Calculated properties

GaAlSb2 [R3m] / r2SCAN and r2SCAN+rVV10 / optical permittivity ε_opt: 12.5 / vibrational part of the static dielectric constant: 1.23 / refractive index n: 3.54 / birefringence: 0.039 / normal-incidence reflectivity from ε∞: 0.313 / electronic polarizability: 21.8 Å³ per formula unit
HfF4 [P42/m] / HSE06 hybrid DFT / optical permittivity ε_opt: 2.50 / refractive index n: 1.58 / birefringence: 0.001 / normal-incidence reflectivity from ε∞: 0.051 / electronic polarizability: 4.72 Å³ per formula unit; vs measured: HfF4 (C2/c): size of the birefringence = 0.04 (at 589 nm)
Tl4PbTe3 [I4/mcm] / r2SCAN and r2SCAN+rVV10 (remark: has imaginary modes) / optical permittivity ε_opt: 19.1 / refractive index n: 4.37 / birefringence: 0.030 / normal-incidence reflectivity from ε∞: 0.394 / electronic polarizability: 52.9 Å³ per formula unit / highest polar longitudinal optical phonon frequency: 107 cm⁻¹
Al₂Mg₂Se₃S₂ [P-3m1] / HSE06 hybrid DFT / optical permittivity ε_opt: 5.06 / refractive index n: 2.25 / birefringence: 0.083 / normal-incidence reflectivity from ε∞: 0.148 / electronic polarizability: 27.1 Å³ per formula unit
Ga₂MnTeSe₃ [P1] / HSE06 hybrid DFT / optical permittivity ε_opt: 6.70 / refractive index n: 2.59 / birefringence: 0.049 / normal-incidence reflectivity from ε∞: 0.196 / electronic polarizability: 28.7 Å³ per formula unit
NaHF₂ [R-3m] / r2SCAN meta-GGA / optical permittivity ε_opt: 1.69 / vibrational part of the static dielectric constant: 3.49 / refractive index n: 1.30 / birefringence: 0.072 / normal-incidence reflectivity from ε∞: 0.017 / electronic polarizability: 2.08 Å³ per formula unit; vs measured: refractive index = 1.331 (at 589 nm, greatest principal value)
SnAg₂BaTe₃S [P1] / r2SCAN and r2SCAN+rVV10 / optical permittivity ε_opt: 8.61 / vibrational part of the static dielectric constant: 5.91 / refractive index n: 2.93 / birefringence: 0.337 / normal-incidence reflectivity from ε∞: 0.242 / electronic polarizability: 42.9 Å³ per formula unit
beta-Hg₃K₂Ge₂S₈ / r2SCAN and r2SCAN+rVV10 / optical permittivity ε_opt: 5.09 / vibrational part of the static dielectric constant: 4.63 / refractive index n: 2.26 / birefringence: 0.283 / normal-incidence reflectivity from ε∞: 0.149 / electronic polarizability: 52.9 Å³ per formula unit
ErCrO4 [I4122] / HSE06 hybrid DFT / optical permittivity ε_opt: 4.11 / refractive index n: 2.03 / birefringence: 0.221 / normal-incidence reflectivity from ε∞: 0.115 / electronic polarizability: 9.34 Å³ per formula unit
Ag3Mg2F7 [I4/mmm] / HSE06 hybrid DFT / optical permittivity ε_opt: 2.54 / refractive index n: 1.59 / birefringence: 0.005 / normal-incidence reflectivity from ε∞: 0.052 / electronic polarizability: 12.3 Å³ per formula unit
WSrON₂ [P1] / HSE06 hybrid DFT / optical permittivity ε_opt: 7.67 / refractive index n: 2.77 / birefringence: 0.291 / normal-incidence reflectivity from ε∞: 0.220 / electronic polarizability: 10.6 Å³ per formula unit
KCu2H3S2O10 [C2/m] / r2SCAN and HSE06 (remark: has imaginary modes) / optical permittivity ε_opt: 2.75 / refractive index n: 1.66 / birefringence: 0.091 / normal-incidence reflectivity from ε∞: 0.061 / electronic polarizability: 16.7 Å³ per formula unit / highest polar longitudinal optical phonon frequency: 3559 cm⁻¹
InAgBaF₆ [P312] / HSE06 hybrid DFT / optical permittivity ε_opt: 2.14 / refractive index n: 1.46 / birefringence: 0.030 / normal-incidence reflectivity from ε∞: 0.036 / electronic polarizability: 11.0 Å³ per formula unit
Bi₂Ca₂O₂Se₃ [C2/m] / HSE06 hybrid DFT / optical permittivity ε_opt: 9.16 / refractive index n: 3.03 / birefringence: 1.133 / normal-incidence reflectivity from ε∞: 0.253 / electronic polarizability: 36.3 Å³ per formula unit
Al₂Ga₄P₄S₃ [Imm2] / r2SCANh / optical permittivity ε_opt: 6.62 / lowest zone-centre optical mode frequency: 60 cm⁻¹ / highest zone-centre phonon wavenumber with the longitudinal-optical (LO) correction: 559 cm⁻¹
YSbO₄ [C2/c] / HSE06 hybrid DFT / optical permittivity ε_opt: 3.86 / refractive index n: 1.96 / birefringence: 0.090 / normal-incidence reflectivity from ε∞: 0.106 / electronic polarizability: 8.67 Å³ per formula unit